Q: What does PET-OMAD-S (machine-learned potential) give for SiGe in P3m1?
A: The unit cell volume is 170.0 Å³, the number of atoms in the cell is 8 and the volume per atom is 21.25 Å³.

Q: What does r2SCAN+rVV10 give for Ba2HfSeS3 in Immm?
A: The unit-cell volume (14 atoms) is 397.6 Å³ and the volume per atom is 28.40 Å³.

Q: What does r2SCAN give for Rb3GdSc2O6 in P6322?
A: The cell volume V (Z = 2) is 374.6 Å³ and the volume per atom is 15.61 Å³.

Task: estimate the rev-vdW-DF2 result for W2Mo2Se5Te3 in P3m1.
Answer: volume of the conventional unit cell 267.4 Å³, number of formula units Z 1 and volume per atom 22.28 Å³

Q: What does PBEsol give for strontium nickel tungstate in P4/mcc (remark: not the ground state)?
A: The unit-cell volume is 239.6 Å³, the number of atoms in the cell is 20 and the volume per atom is 11.98 Å³.

Q: What does HSE06 give for ZnBeSe2 in I-42d?
A: The conventional cell volume (Z = 4) is 319.4 Å³ and the volume per atom is 19.96 Å³.

Q: What does r2SCAN give for CaFeP in P4/nmm?
A: The volume of the conventional unit cell is 107.0 Å³, the number of atoms in the cell is 6 and the volume per atom is 17.83 Å³.

Q: What does PBEsol give for Cu3NiTe4 in P-43m?
A: The cell volume V (8 atoms) is 178.6 Å³ and the volume per atom is 22.33 Å³.